Computed values

We ran r²SCAN+D4 on ikunolite (Bi$_{4}$S$_{3}$) and found that its conventional cell volume (hexagonal axes) is 606.3 Å³, its number of atoms in the cell is 21 and its volume per atom is 28.87 Å³.

We ran r2SCAN meta-GGA on tetragonal zinc sulfide (P4$_{2}$/mnm, #136) and found that its unit cell volume is 164.6 Å³ and its number of atoms in the cell is 8.

We ran PET-OMAD-S (machine-learned potential) on monoclinic Au2HgSSe3Sn (Cm) and found that its conventional cell volume (16 atoms) is 408.6 Å³ and its volume per atom is 25.54 Å³.

When orthorhombic Sr$_{2}$TeO$_{5}$ (Pnma, #62) is calculated with r2SCAN meta-GGA, the volume of the conventional unit cell is 474.2 Å³ and the number of formula units Z is 4.

When tetragonal KNaMgH$_{4}$ (I4mm, #107) is calculated with HSE06 hybrid DFT, the volume of the unit cell (14 atoms) is 198.1 Å³.

When tetragonal V$_{2}$OTe$_{2}$ (I4/mmm, #139) is calculated with r2SCAN meta-GGA, the unit cell volume is 225.5 Å³ and the number of atoms in the cell is 10.

We ran r²SCAN+U+rVV10 on Tl2Cu2MnBr6 (C2/m) and found that its conventional cell volume is 613.6 Å³ and its number of formula units Z is 2.

When cubic Fe$_{5}$Ni$_{3}$ (Im$\bar{3}$m, #229) is calculated with DFT (PBE), the volume of the unit cell (16 atoms) is 187.1 Å³.

We ran HSE06 hybrid DFT on monoclinic SrAs$_{2}$ (P2$_{1}$/m, #11) and found that its unit cell volume is 154.9 Å³ and its number of atoms in the cell is 6.

When triclinic Sn$_{2}$Zn$_{3}$Te$_{2}$O$_{3}$ (P1, #1) is calculated with DFT (PBEsol), the unit cell volume is 200.2 Å³ and the number of formula units Z is 1.

We ran r2SCAN meta-GGA on trigonal Ti$_{21}$WMo$_{6}$N$_{30}$ (P$\bar{3}$1m, #162) and found that its volume of the conventional unit cell is 566.1 Å³ and its number of formula units Z is 1.

When hexagonal Cu$_{7}$Ag (P$\bar{6}$m2, #187) is calculated with DFT (PBEsol), the unit cell volume is 96.76 Å³ and the number of atoms in the cell is 8.